First-principles data

Al2H2Sr [No. 164] / r²SCAN + spin-orbit coupling (remark: The undoped crystal's own electrons and holes change the coefficient by 10 μV/K or more up to 10²⁰ per cm³ at 300 K, up to 10²⁰ at 600 K and up to 10²⁰ at 900 K, and the second set's often at heavier doping and lower temperature too. Those values, of which some even have their sign reversed, hang on the overlap, and on giving electrons and holes the same relaxation time. r2SCAN can close a real gap. HSE06 gives these bands no gap) / relaxation-time-normalized electrical conductivity of the undoped crystal parallel to the a axis at room temperature 46 ×10¹⁸ per Ω m s / relaxation-time-normalized electrical conductivity of the undoped crystal parallel to the a axis at 600 K 49 ×10¹⁸ per Ω m s / relaxation-time-normalized electrical conductivity of the undoped crystal parallel to the a axis at 900 K 53 ×10¹⁸ per Ω m s / relaxation-time-normalized electrical conductivity of the undoped crystal parallel to the c axis at room temperature 29 ×10¹⁸ per Ω m s / relaxation-time-normalized electrical conductivity of the undoped crystal parallel to the c axis at 600 K 30 ×10¹⁸ per Ω m s / relaxation-time-normalized electrical conductivity of the undoped crystal parallel to the c axis at 900 K 33 ×10¹⁸ per Ω m s